Computed values

PtS2Cl2 (C2/m), +0.8% uniaxial strain along [010] by HSE06+D3 -> frequency of the lowest Γ-point optical mode (negative values denote imaginary frequencies) 99.60 cm-1
ScZn4Al (C2/m) by r2SCAN -> width of the energy range where the principal components of Re ε differ in sign 0.00 eV, absorptive part ε2 of the interband dielectric function averaged from 800 to 2500 nm 31